First-principles data

As measured, FeP (Pnma) has an ordered moment of 0.46 μB (for Fe, 4.2 K, Fe I site).
Task: estimate the r2SCAN result for MnP-type FeP.
Answer: maximum on-site magnetic moment 1.17 μ_B, magnetisation μ0M 0.00 T, spin polarization ratio at the Fermi energy (absolute value) 0.0 % and E(lowest non-FM order) − E(FM) -74 meV per magnetic atom

Q: What does r2SCAN+rVV10 give for Ba3SrTa2O9 (P-3m1) (remark: doubtful: the result may have an error that comes from the set-up or the analysis)?
A: The electron effective mass m* is 0.69 m_e.

Q: What does PBE give for NaCl-type YS (remark: without LO-TO splitting)?
A: The maximum zone-center phonon frequency (no LO-TO splitting) is 282 cm⁻¹.

Q: What does PBE give for Cs3Mn4Te6 (F222)?
A: The volume per atom is 36.0 Å³/atom.

In experiments on Cu2ZnSiS4 (Pmn21), the smallest direct gap is 3.39 eV (wurtz-stannite, single crystal, E perpendicular to c, extrapolated to 0 K, piezoreflectance) and the density is 3.964 g/cm³ (orthorhombic, calculated from X-ray cell).
Task: estimate the HSE06 result for Cu2ZnSiS4 (Pmn21).
Answer: calculated Eg^dir 2.64 eV, crystallographic density Dx 3.95 g/cm³ and energy relative to competing phases -24 meV per atom

Task: estimate the PBE result for cristobalite-type BPO4 (I-4) ((100) in-plane biaxial strain of +3%).
Answer: electron effective mass m* 0.58 m_e

Task: estimate the PBEsol result for NiRu (R-3m).
Answer: ab-plane electron-phonon resistivity at 300 K 10.22 μΩ·cm, phonon-limited electrical resistivity ρc at 300 K 11.06 μΩ·cm, λe-ph 0.477 and 300 K electron mean free path 5.047 nm

Task: estimate the LDA result for Ti3AlC (Pm-3m) (remark: without LO-TO splitting).
Answer: maximum zone-center phonon frequency (no LO-TO splitting) 726 cm⁻¹